Calculated properties

When Cs2AuH5 (I4mm, #107) is calculated with DFT (PBEsol) (remark: doubtful), the static k value is 6.4.

We ran r2SCAN meta-GGA on ordered LiTaSe0.5S1.5 (P3m1, #156) (-0.75% uniaxial strain along [1-100]) and found that its static k value is 14.2.

We ran r2SCAN meta-GGA on Ag2SeO4 (Fddd) and found that its static k value is 9.7.

When Sc2CuAgSn2S6 (Cm, #8) (+2% uniaxial strain along [100]) is calculated with DFT (PBEsol) (remark: doubtful), the static k value is 34.3.

We ran r2SCAN meta-GGA on chalcopyrite CuGaS2 (I-42d) and found that its static k value is 9.8. Experimentally, CuGaS2 (I-42d) has a static permittivity of 7.6.

When Rb2CdO2 (Pbcn, #60) is calculated with r2SCAN meta-GGA, the static k value is 10.2.

When AgSnO(AsO4) (C2/c, #15) is calculated with r2SCAN meta-GGA, the static k value is 10.2.

When CdBeS2 (Pmc21, #26) is calculated with r2SCAN meta-GGA, the static k value is 8.8.

When ordered AlAs0.6Sb0.4 (Imm2, #44) is calculated with DFT (PBEsol) (remark: doubtful), the static k value is 12.6.

When Rb2W2O7 (P21/c) is calculated with r2SCAN meta-GGA, the static k value is 13.9.

When Y2Mo4O15 (P21/c, #14) is calculated with r2SCAN meta-GGA, the static k value is 8.7.

We ran r2SCAN meta-GGA on Na2CaGeCl6 (R3) (-1.5% biaxial strain in the (0001) plane) and found that its static k value is 13.9.

We ran r2SCAN meta-GGA on SrCdO2 (Pnma, #62) (on the lattice of SrZnO2) and found that its static k value is 11.6.

When Mg3N2 (P63/mmc) is calculated with DFT (PBEsol), the static k value is 13.9.

When KMgPO4 (P21, #4) is calculated with r2SCAN meta-GGA, the static k value is 7.1.

We ran r2SCAN and r2SCAN+rVV10 on Sr6TeSe2S3 (C2/m, #12) and found that its static k value is 10.6.